First-principles data

Q: What does r²SCAN give for Ti₂V₅W₅ (P3m1)?
A: The convex hull distance ΔE_hull is 29 meV per atom, the cohesive energy is 6.09 eV per atom, the N(E_F) is 0.82 per eV per atom, the γ_band is 23.0 mJ/(mol K²), the volumetric mass density is 11.74 g/cm^3 and the formation energy with SOC is -0.029 eV per atom.

Task: estimate the r²SCAN result for YFe2P2 (I4/mmm).
Answer: convex hull distance ΔE_hull 53 meV per atom, cohesive energy 4.94 eV per atom, N(E_F) 0.36 per eV per atom, γ_band 4.20 mJ/(mol K²) and volumetric mass density 6.27 g/cm^3